First-principles data

Sb2PS2 (space group C2/m) | PET-OMAD-S (machine-learned potential) | volume of the unit cell: 446.4 Å³ | number of atoms in the cell: 20
CsLiTl2Cl8 (space group R32) | r2SCAN+rVV10 | volume of the conventional unit cell (hexagonal axes): 1034 Å³ | number of formula units Z: 3
triclinic Br1 Mo1 Se4 (space group P-1, #2) | r2SCAN+rVV10 | unit cell volume: 304.4 Å³ | number of atoms in the cell: 12
Fe2PtNi (space group I4/mmm) | PBEsol | unit cell volume: 96.98 Å³ | number of formula units Z: 2
tetragonal Br4 K2 Pt1 (space group P4/mmm, #123) | PET-MAD-S 1.6 (machine-learned potential) | volume of the unit cell (7 atoms): 235.5 Å³
AlB2-type YB2 (space group P6/mmm) | PET-OMAD-S (machine-learned potential) | volume of the unit cell: 35.49 Å³ | number of formula units Z: 1 | volume per atom: 11.83 Å³
rhombohedral Cl3 Cs1 Si1 (space group R3m, #160) | r2SCAN+rVV10 | volume of the unit cell (hexagonal axes, Z = 3): 467.4 Å³
cubic CaNbO3 | PBEsol | unit cell volume: 63.13 Å³ | number of atoms in the cell: 5 | volume per atom: 12.63 Å³
hexagonal Br1 Ca2 Sb1 (space group P-6m2, #187) | PBEsol | conventional cell volume (4 atoms): 146.5 Å³ | volume per atom: 36.62 Å³
cubic antiperovskite Sr3SnO | PBEsol | cell volume V: 132.0 Å³ | number of atoms in the cell: 5
monoclinic La1 Sb2 Se2 Y3 (space group Pm, #6) | PBEsol | cell volume V (8 atoms): 215.6 Å³ | volume per atom: 26.95 Å³
trigonal Au1 K1 O4 Y2 (space group P-3m1, #164) | HSEsol | conventional cell volume: 126.2 Å³ | number of formula units Z: 1 | volume per atom: 15.78 Å³
ZrPt2In (space group Pm-3m) | PBEsol | cell volume: 290.2 Å³ | number of formula units Z: 4
GdAl2 (space group Fd-3m) | PBEsol | cell volume V (Z = 8): 480.5 Å³ | volume per atom: 20.02 Å³
cubic Mg2Ge | PBEsol | unit-cell volume: 257.5 Å³ | number of formula units Z: 4 | volume per atom: 21.46 Å³
monoclinic As4 Ba3 Mo2 (space group C2/c, #15) | r²SCAN | cell volume (36 atoms): 1084 Å³
tetragonal Al1 As2 In2 Sb1 (space group I-4m2, #119) | HSE06 | unit cell volume: 341.3 Å³ | number of formula units Z: 2
ZrNi2Cu (space group P4/mmm) | OFR2 | cell volume: 53.69 Å³ | number of atoms in the cell: 4 | volume per atom: 13.42 Å³
Pd12Pt3Ag (space group P4/mmm) | r²SCAN | volume of the conventional unit cell: 242.1 Å³ | number of atoms in the cell: 16 | volume per atom: 15.13 Å³
tetragonal As1 Nb1 Sn1 (space group P4/nmm, #129) | PBEsol | cell volume: 116.8 Å³ | number of formula units Z: 2
Mg2Co3Fe3C2 (space group P-4m2) | MACE-MPA-0 (machine-learned potential) | volume of the unit cell: 110.5 Å³ | number of formula units Z: 1 | volume per atom: 11.05 Å³
rhombohedral Ga2 P1 Sb1 (space group R3m, #160) | PBE | conventional cell volume (hexagonal axes): 303.5 Å³ | number of formula units Z: 3 | volume per atom: 25.29 Å³
monoclinic As1 Ca1 Mn2 P1 (space group P2_1/m, #11) | r2SCAN+rVV10 | volume of the conventional unit cell: 202.4 Å³ | number of formula units Z: 2 | volume per atom: 20.24 Å³
cubic Cd1 O1 Sc3 (space group Pm-3m, #221) | r²SCAN | unit cell volume (5 atoms): 86.65 Å³ | volume per atom: 17.33 Å³
Na3CuNb2Sb2O12 (space group P-1) | r²SCAN | unit cell volume: 510.8 Å³ | number of atoms in the cell: 40 | volume per atom: 12.77 Å³
cubic Au1 Co2 Te4 (space group Fd-3m, #227) | r2SCAN+rVV10 | unit cell volume (56 atoms): 1280 Å³ | volume per atom: 22.86 Å³
Ag2HgSn (space group F-43m) | PET-OMAD-S (machine-learned potential) | unit cell volume: 320.5 Å³ | number of formula units Z: 4 | volume per atom: 20.03 Å³
tetragonal As3 Na1 Ru3 Sr1 (space group P4/nmm, #129) | r2SCAN+rVV10 | volume of the conventional unit cell (Z = 2): 309.0 Å³ | volume per atom: 19.31 Å³
SnO2 (space group P-3m1) | LDA | unit cell volume: 38.61 Å³ | number of formula units Z: 1
tetragonal Ba1 Ca1 O4 Sr2 (space group P4/mmm, #123) | SCAN+rVV10 | cell volume: 139.6 Å³ | number of atoms in the cell: 8
orthorhombic Au3 Ba2 Ge1 (space group Imm2, #44) | PBEsol | volume of the conventional unit cell (12 atoms): 325.8 Å³ | volume per atom: 27.15 Å³
monoclinic Na2 O3 Pt1 (space group C2/m, #12) | r²SCAN | unit-cell volume (Z = 4): 268.3 Å³